Calculated properties

compound	space group	theory	result
MgBe4CN2	R-3m	GGA-PBE	conventional cell volume (hexagonal axes) 177.1 Å³; number of formula units Z 3; volume per atom 7.380 Å³
cubic Na3OCl	Pm-3m, No. 221	r²SCAN	unit-cell volume (Z = 1) 89.10 Å³